Compound, Space group, Case, Method, Remark, Result, measured
inverse spinel CoGa₂O₄, Imma, -, r2SCAN+U and PBEsol+U, -, clamped-ion dielectric permittivity ε(∞) 4.67; phonon contribution to the static permittivity 6.42; refr. index 2.16; optical birefringence 0.030; reflectivity below the band gap 0.135; high-frequency polarizability α_∞ 9.43 Å³ per formula unit, "CoGa2O4 (spinel, Fd-3m): refractive index 1.98 (single crystal, at 800 nm, ellipsometry)"
ZrRu2Sn, Fm-3m, +1% biaxial strain in the (001) plane, DFT (PBEsol), without LO-TO splitting, ω_max(Γ) 214 1/cm, -
rhombohedral cobalt silicide CoSi₆₄, R3̄m, -, r2SCAN meta-GGA, -, valence-band effective DOS at 300 K 5.3e+19 cm^-3; spacing between the uppermost valence band and the next one of like spin 0.00 eV; absolute energy difference between the majority- and minority-spin VBMs 0.16 eV, -
rhombohedral Sc₄Zn₃In intermetallic, R3̄m, -, r2SCAN meta-GGA, -, K_0 80 GPa, -
monoclinic Y(SeO₃)F, P2₁/m, -, r2SCAN shifted to the HSE06 gap, -, absorption threshold for vertical transitions at α = 1 μm⁻¹ 5.60 eV; calculated absorption threshold measured from the band-gap energy 0.11 eV; absorption threshold for vertical transitions at α = 10 μm⁻¹ 6.26 eV; 589 nm absorption coefficient due to k-conserving transitions 0.00 per μm; ideal solar cell efficiency for a 0.5 μm thick absorber with direct absorption only 0.0 %, -
GeSi7C8, R3m, -, HSE06 hybrid DFT, -, calculated minimum direct energy gap 3.972 eV; hole effective mass (harmonic mean over directions) 0.588 m_0, -
cubic PdAg₇ intermetallic, Fm3̄m, -, r2SCAN+rVV10, -, modulus of rigidity 38 GPa; elastic modulus 104 GPa, -
cubic LiZn₁₃ intermetallic, Fm3̄c, -, r2SCAN meta-GGA, -, EFG tensor eigenvalue V_zz for Li 0.00 ×10²¹ V/m², -
Na2LaTlI6, R3, -, r2SCAN+D4, -, lowest optical phonon frequency at Γ (imaginary shown as negative) 25.70 1/cm; average high-frequency dielectric constant 3.800; directionally averaged long-wavelength refractive index 1.950; birefringence Δn (n_e − n_o) -0.001, -
orthorhombic Sr₃Cu₄ intermetallic, Cmcm, -, r2SCAN meta-GGA, -, nearest-neighbour spacing d(Cu–Cu) 2.50 Å; shortest Sr–Cu bond length 3.02 Å, -
cubic MoRu₂Zn intermetallic, Fm3̄m, -, MACE-MPA-0 (machine-learned potential), -, K_0 258 GPa, -
rhombohedral aluminum sulfide AlS, R3m, (0001)-oriented surface, r2SCAN+rVV10, -, surface formation energy 0.12 J m-2, -
hexagonal zirconium iron phosphide ZrFe₆P₄, P6̄m2, -, SevenNet-0 (machine-learned potential), without LO-TO splitting, ω_max(Γ) 341 1/cm, -
Tl2Pu2Br7, Cmmm, -, r2SCAN+rVV10, -, shortest Pu–Br bond length 2.97 Å; shortest Tl–Br bond length 3.23 Å, -
Ir8O, R-3m, -, r2SCAN meta-GGA, -, cell volume per atom 14.1 Å³/atom, -
orthorhombic Ga₃Al₃P₄Sb₂, Pmm2, -, r2SCAN meta-GGA, -, cell volume per atom 23.0 Å³/atom, -
tetragonal Al₄NP₃, P4̄m2, -, GFN1-xTB (tight binding), -, Hill-averaged shear modulus G_H 35.73 GPa; aggregate Young's modulus Y (VRH) 92.25 GPa; single-crystal elastic constant C11 132.9 GPa; single-crystal elastic constant C12 39.04 GPa; single-crystal elastic constant C13 54.62 GPa; single-crystal elastic constant C33 101.1 GPa, -
HgCd2Te2Se, Cmc21, -, r2SCAN+rVV10 shifted to the HSE06 gap, -, n(0) 2.82; clamped-ion dielectric permittivity ε(∞) 7.94; index of refraction n for 589 nm light 3.01; birefringence in the long-wavelength limit 0.024; refractive-index anisotropy at 589 nm 0.051; absorption threshold for vertical transitions at α = 1 μm⁻¹ 1.08 eV, -
tetragonal LaBiCu₂O₂Se₂, P4mm, magnesium substitutional on copper (Mg(Cu)), HSE06 hybrid DFT, -, charge-state transition level (0/1+) referenced to the VBM 1.01 eV; charge-state transition level (0/1+) under the CBM 0.00 eV, -
rhombohedral lead molybdenum oxide Pb₃Mo₂O₉, R3̄m, -, r2SCANh, -, calculated smallest direct gap 3.04 eV; calculated band gap including spin-orbit coupling 2.89 eV; density 8.79 g/cm3; ΔE vs. competing phases 125 meV/atom, -
cubic barium titanium tin oxide Ba₂TiSnO₆, Fm3̄m, "aluminum substitutional on titanium (Al(Ti)), at the allowed chemical potentials that minimize its formation energy", r2SCAN with HSE06 band edges, -, "formation energy (charge -1, Fermi level at VBM) 2.44 eV", -
tetragonal titanium niobium carbide Ti₄NbC₄, I4/m, -, r2SCAN meta-GGA, -, unscreened plasma energy of the conduction electrons 3.66 eV; minimum unscreened ħω_p over polarizations 3.16 eV; lowest plasmon excitation energy 21.75 eV; percentage of solar radiation absorbed by an opaque slab 48 %; visible light transmission (VLT) through a 10 nm film 28 %; energy width ΔE of the hyperbolic window 0.00 eV, -
orthorhombic LaAuIn intermetallic, Imm2, -, r2SCAN meta-GGA, "metallic, and in good metals electrons carry most of the heat", Pugh's ductility index (B/G) 2.25; longitudinal wave velocity 3.46 km s⁻¹; transverse acoustic velocity 1.83 km s⁻¹; average elastic wave velocity v_m 2.04 km s⁻¹; Debye temperature 206 K; minimum phonon thermal conductivity 0.45 W/m-K, -
a-Hf₁₆.₆₇O₆₆.₆₇Si₁₆.₆₇, -, interstitial copper (Cuᵢ), HSE06 hybrid DFT, this method missed its lab check; a learned potential made the glass; often inside a band, "σ of the vertical level E − E_V over sites, q = +1 → +2 0.14 eV", -